Simulation summary

Within DFT-HSE06, Mo3SeCl7 (space group P3m1) is found to have a calculated band gap of 2.39 eV.
Within DFT-HSE06, Sr3SnCl8 (strontium tin chloride) (space group I4/mmm) is found to have a calculated band gap of 4.66 eV.
BeZn2S3 (beryllium zinc sulfide) (space group Imm2) was studied in GLLB-SC, where its calculated band gap equals 4.67 eV.
intermetallic MoMnPt6 (space group P4/mmm) was studied in DFT-r2SCAN, where its calculated band gap equals 0.00 eV.